1. La3Os in Pnma: DFT-r2SCAN energy above hull 22 meV/atom, cohesive energy 5.14 eV/atom, states at Fermi level 1.11 per eV per atom, unenhanced Sommerfeld coefficient 10.48 mJ/(mol K²), density 8.03 g/cm³, formation energy with spin-orbit coupling -0.152 eV/atom
2. YAu4Al3 in P4/mmm: DFT-r2SCAN energy above hull 105 meV/atom, cohesive energy 4.12 eV/atom, states at Fermi level 0.45 per eV per atom, unenhanced Sommerfeld coefficient 8.56 mJ/(mol K²), density 10.34 g/cm³, formation energy with spin-orbit coupling -0.565 eV/atom
3. Pt4Ni4Ga, (100)-oriented film, approximately 8 Å thick, indexed in the unit cell of the ordered structure: PBEsol+DMFT electronic heat capacity coefficient γ 80.190 mJ/(mol K²)
4. Sr2CaAs2 in Ibam: r2SCAN+rVV10 isochoric heat capacity (50 K) 52.5 J/(mol K), isochoric heat capacity (100 K) 93.0 J/(mol K), isochoric heat capacity (200 K) 115.0 J/(mol K), isochoric heat capacity (298 K) 120.0 J/(mol K), isochoric heat capacity (600 K) 123.5 J/(mol K), isochoric heat capacity (1000 K) 124.5 J/(mol K)
5. Ta4MnSi in P4/mcc, (101) face, 3.9-Å-thick slab: PBEsol+DMFT electronic heat capacity coefficient γ 15.276 mJ/(mol K²)
6. Heusler Ni2TaGa: DFT-r2SCAN isochoric heat capacity (50 K) 32.8 J/(mol K), isochoric heat capacity (100 K) 68.8 J/(mol K), isochoric heat capacity (200 K) 90.0 J/(mol K), isochoric heat capacity (298 K) 95.2 J/(mol K), isochoric heat capacity (600 K) 98.8 J/(mol K), isochoric heat capacity (1000 K) 99.2 J/(mol K)
7. Mn7Pd9 in I4/mmm: DFT-r2SCAN isochoric heat capacity (50 K) 112 J/(mol K), isochoric heat capacity (100 K) 266 J/(mol K), isochoric heat capacity (200 K) 357 J/(mol K), isochoric heat capacity (298 K) 379 J/(mol K), isochoric heat capacity (600 K) 394 J/(mol K), isochoric heat capacity (1000 K) 397 J/(mol K)
8. a-Fe73B14Si13: DFT-r2SCAN (remark: a learned potential made the glass) vibrational entropy at 300 K 2.96 k_B per atom, zero-point energy 49.1 meV/atom